Simulation summary

B3 aluminum arsenide
functional: GGA-PBEsol
volume of the conventional unit cell (Z = 4): 183.7 Å³
volume per atom: 22.97 Å³

Sm2ZrN3 (C2/m)
functional: GGA-PBE
volume of the conventional unit cell: 350.6 Å³
number of atoms in the cell: 24

BiSbTe2 (P3m1)
functional: MACE-MPA-0+D3(BJ) (machine-learned potential)
volume of the conventional unit cell (12 atoms): 392.6 Å³
volume per atom: 32.72 Å³

CuGaO3 (R-3)
functional: r²SCAN
volume of the conventional unit cell (hexagonal axes, 30 atoms): 287.4 Å³